[DFT-PBEsol] Mg4Zn3HgAs4 in P1: minimum optical phonon frequency ω_min at the Γ point (imaginary modes negative) = 34.43 cm-1
[DFT (r2SCAN)] HfMnAl in Imma: maximum local magnetic moment = 3.25 μ_B, saturation magnetic polarisation Js = 0.00 T, spin polarization ratio at the Fermi energy (absolute value) = 0.00 %, min(E_non-FM) − EFM = -9 meV per magnetic atom
[hybrid DFT (HSE06)] CoPt2Pd in P4/mmm: mean atomic volume = 15 A^3/atom
[r²SCAN with spin–orbit coupling] BaP10 in Cmc2_1: intrinsic thermopower at 900 K = -75 μV K⁻¹
[hybrid DFT (HSE06)] Sc3Cu3Sb4 in I-43d: theoretical band-gap energy = 0.6 eV
[DFT-PBEsol] Mn2MoN in R3m: electronic density of states near the Fermi level (within about 0.2 eV) = 1.031 states/eV per atom, Fermi velocity averaged over the Fermi surface = 2.574 10⁵ m/s, spin polarization ratio near the Fermi energy = -7.67 %, maximum site-projected spin moment = 1.010 μ_B, relative total energy (P-6m2 phase taken as zero) = 39.96 meV atom⁻¹
[DFT (r2SCAN)] HfMn6Ge6 in P6/mmm, dilute Ta solute (remark: it replaces Hf): ΔH_sol at saturation = 0.57 eV, volume change = -2.1 Å³ per solute atom
[r²SCAN+rVV10] CoGaSn2Sb3 in P-1: mean atomic volume = 27 A^3/atom
[hybrid DFT (HSE06)] C20H22O6 in C2: theoretical band-gap energy = 5.1 eV
[DFT (r2SCAN)] Pt substituting for Ni at the NiSi(212)/Si(001) interface, 1.69×10¹⁴/cm² (remark: an idealized interface; this method failed its lab check): Schottky barrier height for electrons = 0.58 eV, ΦBp = 0.20 eV
[PBEsol+DMFT] trichromium silicide in Pm-3n, under biaxial strain of +1% in the (001) plane: largest local d moment surviving at long times in the paramagnet = 0.135 μ_B, maximum instantaneous local moment of a d shell = 1.928 μ_B, quasiparticle mass renormalisation = 1.249
[DFT (r2SCAN)] Y4GeS3 (001) in I4/mmm, top layer Y2S2, then Y2GeS: electron work function = 2.2 eV
[r²SCAN+rVV10] K2Na2Sn3S8 in C2/c, 119Sn Mössbauer spectrum: mean IS (vs. CaSnO3 or SnO2) = 1.23 mm/s
[r²SCAN+U] Y2MoO5 in Pnma, T = 600 K: median MFP of heat-carrying phonons = 19 nm, thermal-conductivity-weighted median phonon group velocity = 3.8 km/s, median lifetime of heat-carrying phonons = 5.0 ps
[r²SCAN+rVV10] zinc-blende CdTe in F-43m: bulk-to-shear modulus ratio = 3.12, compressional wave velocity = 3.24 km/s, transverse wave speed cT = 1.54 km/s, average sound velocity = 1.73 km/s, TD = 158 K, minimum lattice contribution to the thermal conductivity = 0.33 W/mK [measured: longitudinal speed of sound = 3.4 km/s (zincblende, 300 K), transverse speed of sound = 1.7 km/s (zincblende, 300 K), Debye temperature = 163 K (zinc blende, from elastic constants)]
[r²SCAN with spin–orbit coupling] InAs3O9 in Cc, conduction-band electrons: Seebeck coefficient at 900 K and a carrier concentration of 1e+18 cm⁻³ = -542 μV K⁻¹, Seebeck coefficient at 900 K and a carrier concentration of 1e+19 cm⁻³ = -346 μV K⁻¹, Seebeck coefficient at 900 K and a carrier concentration of 1e+20 cm⁻³ = -163 μV K⁻¹
[DFT (r2SCAN)] FeCo2Sn3 in Pmma, (212) surface: electron work function = 4.4 eV
[DFT (r2SCAN)] LaPt2Si2 in P4/nmm: hyperbolic bandwidth = 0.00 eV, absorptive part ε2 of the interband dielectric function averaged from 800 to 2500 nm = 29
[DFT (r2SCAN)] CaLaZnTaO6 in Cm: G_Hill = 59.39 GPa, VRH-averaged elastic modulus E = 158.3 GPa, VRH Poisson's ratio = 0.333, longitudinal sound speed in the polycrystalline material = 5.840 km/s, vt (polycrystal) = 2.924 km/s
[DFT (r2SCAN)] Y2Pt3CuSi4 in P-4m2, (001) surface, ending in Pt over 2 Si: electron work function = 4.8 eV
[DFT (r2SCAN)] CaSc2Ni9 in R-3m: C11 = 242 GPa, C12 = 111 GPa, C13 = 94.5 GPa, C33 = 277 GPa, C44 = 63.1 GPa, C14 = 14.4 GPa
[DFT (r2SCAN)] Zn3BeSe4 in I-42m, at 300 K: frequency at 50% cumulative lattice thermal conductivity = 48 cm-1, frequency at 90% cumulative lattice thermal conductivity = 92 cm-1
[DFT (r2SCAN)] Sr2PdPtSn4 in Amm2: Sr 4d contribution to N(EF) in states per eV per Sr atom = 0.27, Pd 4d contribution to N(EF) in states per eV per Pd atom = 0.16, Pt 5d contribution to N(EF) in states per eV per Pt atom = 0.17, Sn 5s contribution to N(EF) in states per eV per Sn atom = 0.057, Sn 5p contribution to N(EF) in states per eV per Sn atom = 0.31
[HSE06+D3(BJ)] XeCl4 in I4/m, at 4 GPa: electron effective mass m* = 0.57 m₀
[DFT (r2SCAN)] KCu2Se2 in I4/mmm: Bader partial charge averaged over K sites = 0.81 e, Bader partial charge averaged over Cu sites = 0.43 e, Bader partial charge averaged over Se sites = -0.84 e
[DFT (r2SCAN)] Mg2VO3 in P-3m1, O 1s core level, reference: IrO2, in space group 136: EB measured from E_VBM = 531.75 eV, shift in binding energy = 1.75 eV, initial-state CLS = -0.22 eV, final-state contribution to the core-level shift = 1.97 eV
[DFT (r2SCAN)] Sc6Ga2C in Fm-3m: mean Sc spin magnetic moment including the spin polarization it induces = 0.19 μ_B, mean C spin magnetic moment including the spin polarization it induces = 0.04 μ_B
[PET-OMAD-S (machine-learned potential)] MoNi2 in P6/mmm: G_Hill = 82.90 GPa, VRH-averaged elastic modulus E = 223.3 GPa, elastic modulus C11 = 390.0 GPa, elastic modulus C12 = 218.3 GPa, elastic modulus C13 = 122.1 GPa, elastic modulus C33 = 482.5 GPa
[r²SCAN+U] NaMnAlF6 in P-31c: E_form = -3.4 eV per atom
[DFT (r2SCAN)] monoclinic yttrium oxyhydroxide: E_form = -2.9 eV per atom
[PBEsol+DMFT] Sr2Mn4Si3Ge in Amm2, at 8 GPa: largest local d moment surviving at long times in the paramagnet = 1.849 μ_B, maximum instantaneous local moment of a d shell = 2.558 μ_B
[DFT (r2SCAN)] Mg3MoN4 (100) in P-1: surface energy per unit area = 1.1 J/m²